Computed values

Formula & Space group & Theory & Ferroelectric switching barrier (upper bound) [meV atom⁻¹] & Upper bound to the double-well depth of the polar distortion [meV atom⁻¹] & Upper limit of the intrinsic coercive field [MV/cm] & Total-energy difference E(nonpolar reference) − E(polar) [meV atom⁻¹] \\
\hline
Gd$_3$Lu$_{13}$O$_{24}$ & #5 & DFT (r2SCAN) & 182 & 182 & 65.6 & 182 \\
LaBi5O9 & Cm & DFT (r2SCAN) & 107 & 7.2 & 76.0 & 18.0 \\
CaAl2SiN4 & Pmn21 & DFT (r2SCAN) & 291 & 291 & 55.0 & 291 \\
Sr$_2$Al$_2$SiO$_7$ & #4 & DFT (r2SCAN) & 169 & 98.4 & 691 & 98.4 \\
BaInGaF6 & P3m1 & DFT (r2SCAN) & 279 & 84.4 & 88.5 & 279 \\
wurtzite-stannite Cu$_2$MgSiS$_4$ & - & DFT (r2SCAN) & 238 & 238 & 56.9 & 238 \\